Simulation summary

PBE+U run on EuInAlO4 in C2 (remark: another spin order may be lower) finished: magnetic moment = 7.0 μB/formula unit
r²SCAN+rVV10 run on KSbTe2 in Fd-3m finished: magnetic moment = 0.00 μB/formula unit
r²SCAN run on Na2GeWN4 in Pc finished: magnetic moment = 0.00 μB/formula unit
r²SCAN run on SrRh3C in Pm-3m finished: magnetic moment = 0.56 μB/formula unit
r²SCAN run on BiNb15N20 in Cm finished: magnetic moment = 0.00 μB/formula unit
r²SCAN+rVV10 run on Pb3Si in P-4m2 finished: magnetic moment = 0.00 μB/formula unit
DFT-LDA run on Mg2Pt2GeSi in P2_1/m finished: magnetic moment = 0.00 μB/formula unit
GGA-PBE run on MnPd3Ge2 in Pnma finished: magnetic moment = 0.00 μB/formula unit
r²SCAN+U run on RbBa2PuO6 in P21/c finished: magnetic moment = 1.0 μB/formula unit
GGA-PBEsol run on YRu2Hg3 in P6/mmm (remark: another spin order may be lower) finished: magnetic moment = 1.52 μB/formula unit
HSE run on NbMoSe3Te in P3m1 (remark: another spin order may be lower) finished: magnetic moment = 0.94 μB/formula unit
r²SCAN+U run on CrVO4-type InPO4 in Cmcm finished: magnetic moment = 0.00 μB/formula unit